DFT results

r2SCAN run on CuPdRhSe4 (Imma) finished: volume of the unit cell = 560.3 Å³, number of formula units Z = 4
r²SCAN+D3(BJ) run on MgCu5 (P-62m) finished: volume of the unit cell (6 atoms) = 72.75 Å³, volume per atom = 12.12 Å³
PBEsol run on monoclinic indium germanate finished: volume of the unit cell = 286.4 Å³, number of atoms in the cell = 22
r²SCAN+rVV10 run on Cs2RbCuS2 (C2/c) finished: volume of the unit cell = 873.1 Å³, number of formula units Z = 4
r2SCAN run on CeNiMg (P-62m) finished: volume of the unit cell = 182.1 Å³, number of formula units Z = 3, volume per atom = 20.23 Å³
r²SCAN+D3(BJ) run on ordered Sb2Te0.75S2.25 (Pm) finished: volume of the unit cell = 537.8 Å³, number of atoms in the cell = 20
SevenNet-0 (machine-learned potential) run on TaV3Pt4 (Fmm2) finished: volume of the unit cell (Z = 4) = 484.0 Å³, volume per atom = 15.13 Å³
r2SCAN run on Ir2ZnAl (P4/mmm) finished: volume of the unit cell (Z = 1) = 53.76 Å³